When TcO2F in Imma is calculated with r²SCAN, the states at the Fermi level is 0.44 per eV per atom.
We ran r²SCAN on AlZnTi6 in P4/mmm and found that its states at the Fermi level is 0.87 per eV per atom.
When ZrNi4Cu3O12 in Im-3 is calculated with r2SCAN+U, the states at the Fermi level is 0.17 per eV per atom.
We ran r²SCAN on Pb4Pd2YbEu in Amm2 and found that its states at the Fermi level is 0.53 per eV per atom.
We ran r²SCAN on IrCoCa2N2 in Pmmm and found that its states at the Fermi level is 0.21 per eV per atom.
We ran r²SCAN on Mn6ScSi6 in P6/mmm and found that its states at the Fermi level is 0.21 per eV per atom.
When Pb2InPt2RhCe3 in Amm2 is calculated with r²SCAN, the states at the Fermi level is 1.08 per eV per atom.
When ordered PtGa0.5Al1.5 in Pmc21 is calculated with r²SCAN, the states at the Fermi level is 0.31 per eV per atom.
When CuIrLaSi2 in I-4m2 is calculated with r²SCAN, the states at the Fermi level is 0.47 per eV per atom.
We ran r²SCAN on La2RhAuGa in P21/m and found that its states at the Fermi level is 0.75 per eV per atom.
When Hf2AlC in R-3m is calculated with r²SCAN, the states at the Fermi level is 0.24 per eV per atom.
We ran r²SCAN on Ti8C4N3 in C2/m and found that its states at the Fermi level is 0.29 per eV per atom.
We ran r²SCAN on RhPd in R-3m and found that its states at the Fermi level is 1.75 per eV per atom.
We ran r²SCAN on V5As3 in Pnma and found that its states at the Fermi level is 0.35 per eV per atom.
We ran r²SCAN on NpOS in P4/nmm and found that its states at the Fermi level is 0.046 per eV per atom.
We ran r²SCAN on Pd4P in I41/a and found that its states at the Fermi level is 0.40 per eV per atom.